Within mBEEF, Mg4LaSi3 (space group P4/mmm) is found to have a unit cell volume of 167.9 Å³ and a number of formula units Z of 1. AlB2-type scandium diboride (space group P6/mmm) was studied in r2SCAN+D3(BJ), where its unit cell volume equals 29.75 Å³ and its number of formula units Z equals 1.